When monoclinic Hg2Te2O7 (C2/c) is calculated with r2SCAN shifted to the HSE06 gap, the refractive index at 589 nm (at 27° from c) is 2.23, the refractive index at 589 nm (along b) is 2.30 and the refractive index at 589 nm (at 50° from a) is 2.37.
We ran r2SCAN+rVV10 shifted to the HSE06 gap on monoclinic Ba3CaP2Cl2 (Cm) and found that its refractive index at 589 nm (perpendicular to the bc plane) is 2.65, its refractive index at 589 nm (along b) is 2.76 and its refractive index at 589 nm (along c) is 2.79.
When rhombohedral BaAg6F12 (R-3m) is calculated with r2SCAN shifted to the HSE06 gap, the refractive index at 589 nm (across c) is 0.77 and the refractive index at 589 nm (along c) is 1.71.
When rhombohedral CsTlPb2Br6 (R3) is calculated with r2SCAN+rVV10 shifted to the HSE06 gap, the refractive index at 589 nm (across c) is 2.25 and the refractive index at 589 nm (along c) is 2.20.
We ran r2SCAN shifted to the HSE06 gap on orthorhombic Nb2SbO7F (Cmmm) and found that its refractive index at 589 nm (along a) is 2.15, its refractive index at 589 nm (along b) is 2.09 and its refractive index at 589 nm (along c) is 2.50.
We ran r2SCAN+rVV10 shifted to the HSE06 gap on monoclinic CsKMoSe4 (P2_1/m) and found that its refractive index at 589 nm (at 11° from c) is 3.10, its refractive index at 589 nm (at 28° from a) is 3.46 and its refractive index at 589 nm (along b) is 3.58.
When orthorhombic La5B4N9 (Pbcm) is calculated with r2SCAN shifted to the HSE06 gap, the refractive index at 589 nm (along a) is 2.67, the refractive index at 589 nm (along b) is 2.68 and the refractive index at 589 nm (along c) is 2.60.
When TlAlCr2O8 (C2/m) is calculated with r2SCAN shifted to the HSE06 gap, the refractive index at 589 nm (along a) is 2.16, the refractive index at 589 nm (along b) is 2.24 and the refractive index at 589 nm (perpendicular to the ab plane) is 2.24.